Simulation summary

With r2SCAN and r2SCAN+rVV10, we obtain for W2MoSe2S4 (space group P-6m2) (remark: signs depend on the cell's orientation) a clamped-ion electro-optic coefficient r22 of 0.43 pm/V.